DFT results

## Al7Sr2 in No. 164
r2SCAN meta-GGA results
⟨q_Bader⟩(Sr): 1.24 e
⟨q_Bader⟩(Al): -0.36 e

## Mg7Rh3 in C2/m
r2SCAN meta-GGA results
⟨q_Bader⟩(Mg): 1.47 e
⟨q_Bader⟩(Rh): -3.42 e

## Sn2Ni9Hf in No. 123
r2SCAN meta-GGA results
⟨q_Bader⟩(Hf): 1.59 e
⟨q_Bader⟩(Ni): -0.30 e
⟨q_Bader⟩(Sn): 0.57 e

## Au5AgMg3 in No. 193
r2SCAN meta-GGA results
⟨q_Bader⟩(Mg): 1.63 e
⟨q_Bader⟩(Ag): -0.10 e
⟨q_Bader⟩(Au): -0.96 e

## Al4GaRhSc in No. 123
r2SCAN meta-GGA results
⟨q_Bader⟩(Sc): 1.35 e
⟨q_Bader⟩(Rh): -4.60 e
⟨q_Bader⟩(Ga): -1.31 e
⟨q_Bader⟩(Al): 1.14 e

## Na2PSe2S in No. 12
r²SCAN+rVV10 results
⟨q_Bader⟩(Na): 0.86 e
⟨q_Bader⟩(P): 0.75 e
⟨q_Bader⟩(Se): -0.74 e
⟨q_Bader⟩(S): -0.98 e

## Zn6Au2Ba in No. 123
r2SCAN meta-GGA results
⟨q_Bader⟩(Ba): 1.32 e
⟨q_Bader⟩(Au): -0.94 e
⟨q_Bader⟩(Zn): 0.09 e

## Ti3Zn2O8 in No. 166
r2SCAN meta-GGA results
⟨q_Bader⟩(Zn): 1.37 e
⟨q_Bader⟩(Ti): 2.33 e
⟨q_Bader⟩(O): -1.22 e

## N2H8MgF4 in No. 14
r²SCAN+rVV10 results
⟨q_Bader⟩(N): -1.21 e
⟨q_Bader⟩(H): 0.51 e
⟨q_Bader⟩(Mg): 1.79 e
⟨q_Bader⟩(F): -0.87 e

## La6Ge2AsS3 in No. 12
r²SCAN+rVV10 results
⟨q_Bader⟩(La): 1.62 e
⟨q_Bader⟩(Ge): -1.83 e
⟨q_Bader⟩(As): -1.72 e
⟨q_Bader⟩(S): -1.45 e

## WP2 in Cmc21
r2SCAN meta-GGA results
⟨q_Bader⟩(W): 1.02 e
⟨q_Bader⟩(P): -0.51 e

## AmCuRa2O6 in No. 139
r²SCAN+U results
⟨q_Bader⟩(Ra): 1.64 e
⟨q_Bader⟩(Cu): 1.21 e
⟨q_Bader⟩(Am): 2.43 e
⟨q_Bader⟩(O): -1.15 e

## V3WS6 in P6322
r2SCAN meta-GGA results
⟨q_Bader⟩(V): 1.39 e
⟨q_Bader⟩(W): 1.49 e
⟨q_Bader⟩(S): -0.94 e

## C10H22Cl2CuN2O8S2 in No. 2
r²SCAN+rVV10 results
⟨q_Bader⟩(Cl): 3.29 e

## ScNbNi6 in Pmm2
r2SCAN meta-GGA results
⟨q_Bader⟩(Sc): 1.54 e
⟨q_Bader⟩(Nb): 1.24 e
⟨q_Bader⟩(Ni): -0.46 e

## PtY2CaO6 in No. 14
r2SCAN meta-GGA results
⟨q_Bader⟩(Ca): 1.54 e
⟨q_Bader⟩(Y): 2.23 e
⟨q_Bader⟩(Pt): 1.57 e
⟨q_Bader⟩(O): -1.26 e